AlHfO glass (atomic ratio Al:Hf:O = 25:12.5:62.5), As(Al) center, average over sites, Fermi level at the valence band maximum, elemental references black arsenic and fcc aluminum by DFT-r2SCAN (remark: the same calculation in HSE06 failed its lab check; a learned potential made the glass) → formation energy (charge +2) 2.86 eV, formation energy (charge +1) 4.65 eV, formation energy (charge 0) 5.51 eV, formation energy (charge -1) 8.91 eV
amorphous Si4O5N2, Hf on Si's site, mean over sites, Fermi level at the valence band's top, against hcp Hf and Si by DFT-r2SCAN (remark: the same calculation in HSE06 failed its lab check in oxides; a learned potential made the glass) → formation energy (charge +1) -0.60 eV, formation energy (charge 0) -0.89 eV, formation energy (charge -1) 3.07 eV